First-principles data

## V4GeC2As (space group P-6m2, #187)
r2SCAN meta-GGA results
3d-projected electron count per V site in the occupied bands: 3.9
vanadium 3d band centre (filled states only, Fermi level at zero): -2.91 eV
4s-projected electron count per Ge site in the occupied bands: 1.5
germanium 4s band centre (filled states only, Fermi level at zero): -9.11 eV
4p-projected electron count per Ge site in the occupied bands: 2.9
germanium 4p band centre (filled states only, Fermi level at zero): -3.72 eV

## RbY2Cu3S5 (space group Cmcm)
r2SCAN meta-GGA results
E_above_hull: 6 meV/atom
E_coh per atom: 4.67 eV per atom
theoretical density: 4.51 g/cm3

## FrLiMgTe2 (space group I-4m2, #119)
r²SCAN+rVV10 results
E_above_hull: 0.0 meV/atom
theoretical density: 4.99 g/cm3
formation energy with SOC: -1.242 eV per atom

## Fm-3m rubidium hexachloroplatinate (111)/Fm-3m calcium fluoride (111) junction
r²SCAN+rVV10 with HSE06 band edges results
valence band step from CaF2 to Rb2PtCl6: 1.99 eV
conduction band step from CaF2 to Rb2PtCl6: -4.49 eV

## Y2MgPt3Ge4 (space group P-4m2)
r2SCAN meta-GGA results
Vzz(Y): 4.99 ×10²¹ V/m²
quadrupole asymmetry parameter for yttrium: 0.22
Vzz(Mg): -0.30 ×10²¹ V/m²
quadrupole asymmetry parameter for magnesium: 0.00
Mg quadrupolar coupling constant CQ (absolute value): 1.45 MHz
highest ν_NQR(Mg): 0.436 MHz

## NbNi (space group P4/mmm, #123)
LAK results
density of states N(E) averaged over approximately EF ± 0.2 eV: 0.962 states/eV per atom
⟨vF⟩: 4.167 10⁵ m/s

## Ni3(PO4)(P2O7) (space group P2_1/c, #14)
r2SCAN meta-GGA results
shear modulus: 46 GPa
Young's modulus of elasticity: 113 GPa

## Ti6ZnSb (space group Pm-3, #200)
r2SCAN meta-GGA results
E_above_hull: 28 meV/atom
E_coh per atom: 4.28 eV per atom
theoretical density: 5.79 g/cm3
formation energy with SOC: -0.261 eV per atom